DFT results

crystal & symmetry & system & theory & remark & result \\
\hline
orthorhombic Y$_{7}$SbSe$_{5}$ & Cmcm, #63 & - & r2SCAN+rVV10 & - & V$_{zz}$(Sb) -11.9 ×10²¹ V/m²; η of the EFG at Sb 0.96; absolute value of eQV_zz/h at the antimony nucleus 156 MHz; highest-frequency Sb NQR line 41.5 MHz \\
alpha-tin & - & Pb on a lattice site (PbSn), 1 in 32 & HISS & - & N(E) within ~0.4 eV of E$_{F}$ 0.028 states/eV per atom \\
R-3m Bi2Te2S(0001) on P-3m1 Ge2Sb2Te5(0001) & - & - & r2SCAN+rVV10 & - & work of separation 0.32 J/m2; shortest film–substrate distance 3.91 angstrom \\
monoclinic SnMnCu$_{2}$Te$_{3}$S & Cm, #8 & - & r2SCAN+rVV10 shifted to the HSE06 gap & - & computed blueshift of the absorption onset from the bandgap 0.03 eV; direct absorption onset at α = 10 μm⁻¹ 1.42 eV; direct-transition absorption coefficient α(589 nm) 21 per μm; theoretical maximum power conversion efficiency of a 0.5 μm thick solar cell from direct absorption 27.7 % \\
hexagonal SnNi$_{3}$ & P6$_{3}$/mmc, #194 & +1% uniaxial strain along [11-20] & PET-MAD-S 1.6 (machine-learned potential) & - & ΔE vs. the undeformed cell 0.697 meV per atom; axial stress under uniaxial loading (tensile positive) 1.737 GPa \\
tetragonal IrRh$_{6}$V & P4/mmm, #123 & - & r²SCAN & - & reflectivity at 450 nm 77 %; reflectivity at 550 nm 77 %; reflectivity at 633 nm 76 %; reflectivity at 650 nm 76 % \\
orthorhombic GaCaF$_{5}$ & P2$_{1}$2$_{1}$2$_{1}$, #19 & - & r²SCAN & - & Ga 4s orbital occupancy per atom 0.4; occupied Ga 4s band center relative to the valence band maximum -4.89 eV; Ga 4p orbital occupancy per atom 0.5; occupied Ga 4p band center relative to the valence band maximum -2.88 eV; F 2p orbital occupancy per atom 5.7; occupied F 2p band center relative to the valence band maximum -1.42 eV \\
tetragonal CuBa$_{2}$TlO$_{5}$ & P4/mmm, #123 & - & r²SCAN & - & net magnetic moment μ 0.04 μB/atom \\
orthorhombic SnSrSe$_{3}$ & Pnma, #62 & - & HSE06 & - & computed band-gap energy 0.67 eV \\
TiWMn & I4mm & - & r²SCAN & - & shear modulus of elasticity 119 GPa; Young's modulus 304 GPa; Poisson ratio 0.28; density ρ 11.3 g cm⁻³; bulk modulus B 231 GPa; elastic anisotropy (universal index) 0.12 \\
monoclinic LaPTe & P2$_{1}$/m, #11 & - & r2SCAN+rVV10 & - & interband contribution to ε$_{2}$ at 0.5 eV 12; interband contribution to ε$_{2}$ at 0.75 eV 12; interband contribution to ε$_{2}$ at 1 eV 10; interband contribution to ε$_{2}$ at 1.25 eV 8.6; interband contribution to ε$_{2}$ at 1.5 eV 6.0; interband contribution to ε$_{2}$ at 2 eV 6.3 \\
tetragonal Tl$_{2}$Au & I4/mcm, #140 & - & r²SCAN & - & total DOS at the Fermi energy calculated with SOC 0.41 per eV per atom \\
rhombohedral In (indium) & R-3m, #166 & - & vdW-DF-C09 & - & out-of-plane (c-axis) ρλ product 7.292 10⁻¹⁶ Ω m² \\
trigonal Nb$_{2}$LiO$_{4}$ & P-3m1, #164 & - & r²SCAN & - & majority-minus-minority spin polarisation of the current 0.00 %; smallest principal value of the plasma frequency tensor 0.73 eV; free-carrier plasma frequency along the direction where it is highest 3.28 eV; ρλ product 20.7 10⁻¹⁶ Ω m²; resistivity–mean free path product along the most favorable axis 14.4 10⁻¹⁶ Ω m²; resistivity × electron MFP, worst axis 175.5 10⁻¹⁶ Ω m² \\
Bi$_{3}$Se$_{4}$ (0001) [R-3m]/HfO$_{2}$ (111) [Fm-3m] Schottky contact & - & - & r2SCAN+rVV10 with HSE06 band edges & this method failed a lab check: a barrier's change between two metals on one substrate & n-type SBH 1.98 eV; p-type SBH 3.45 eV \\
triclinic Ti$_{11}$Ba$_{4}$O$_{26}$ & P1, #1 & - & r2SCAN + spin-orbit coupling & - & hole-band spin splitting 2 meV; spin splitting Δ$_{CB}$ 7 meV; coefficient α of the linear-in-k spin splitting in the conduction band 0.06 eV Å \\
TeO3 & R-3c & - & r²SCAN & - & lowest optical phonon frequency at Γ (imaginary shown as negative) 228.8 cm^-1; lattice thermal conductivity at 300 K, averaged over x, y and z 60.39 W/m-K; κ$_{L}$ (⊥ c, 300 K) 51.39 W/m-K; lattice contribution to the c-axis thermal conductivity at 300 K 78.38 W/m-K; isotropic average of the lattice thermal conductivity tensor at 300 K in the absence of isotopic disorder 62.72 W/m-K \\
orthorhombic NiYGe & Imm2, #44 & - & r²SCAN & - & Fermi-level DOS projected onto Y 4d orbitals (per eV per Y atom) 0.39; Fermi-level DOS projected onto Ni 3d orbitals (per eV per Ni atom) 0.46; Fermi-level DOS projected onto Ge 4s orbitals (per eV per Ge atom) 0.014; Fermi-level DOS projected onto Ge 4p orbitals (per eV per Ge atom) 0.31 \\
monoclinic Pt$_{2}$CdNa$_{2}$O$_{6}$ & C2/m, #12 & - & HSE06 & - & computed band-gap energy 3.14 eV \\
tetragonal NbTi$_{2}$Ge$_{2}$ & P4/mbm, #127 & - & r²SCAN & - & nearest-neighbour spacing d(Ge–Ge) 2.52 angstrom; Ti–Ge nearest-neighbor distance 2.58 angstrom; Nb–Ge nearest-neighbor distance 2.67 angstrom \\
tetragonal Ru$_{2}$CrNb$_{3}$ & P4/mmm, #123 & - & r²SCAN & - & net magnetic moment μ 0.00 μB/atom \\
monoclinic GaHf$_{2}$Ge & P2$_{1}$/m, #11 & - & r²SCAN & - & V$_{zz}$(Ga) -4.88 ×10²¹ V/m²; η of the EFG at Ga 0.22; absolute value of eQV_zz/h at the gallium nucleus 20.2 MHz; highest-frequency Ga NQR line 10.2 MHz; V$_{zz}$(Ge) -3.96 ×10²¹ V/m²; η of the EFG at Ge 0.55 \\
tetragonal Ga$_{5}$IrRh$_{4}$ & P4/mmm, #123 & - & r²SCAN & - & wavelength of the dip in reflectivity 660 nm; R$_{min}$ at the reflectivity dip 44 % \\
tetragonal InMgBa & P4/nmm, #129 & - & r²SCAN & - & B$_{0}$ 27 GPa \\